## monoclinic hafnia, $\mathrm{F_{O}}$–$\mathrm{Nb_{Hf}}$ pair
PBE0 results
binding energy (positive = bound) for $\mathrm{F_{O}}^{+1}$ + $\mathrm{Nb_{Hf}}^{+1}$ ⇌ ($\mathrm{F_{O}}$-$\mathrm{Nb_{Hf}}$)$^{+2}$: -0.34 eV
binding energy (positive = bound) for $\mathrm{F_{O}}^{+1}$ + $\mathrm{Nb_{Hf}}^{0}$ ⇌ ($\mathrm{F_{O}}$-$\mathrm{Nb_{Hf}}$)$^{+1}$: 0.02 eV
binding energy (positive = bound) for $\mathrm{F_{O}}^{+1}$ + $\mathrm{Nb_{Hf}}^{-1}$ ⇌ ($\mathrm{F_{O}}$-$\mathrm{Nb_{Hf}}$)$^{0}$: 0.45 eV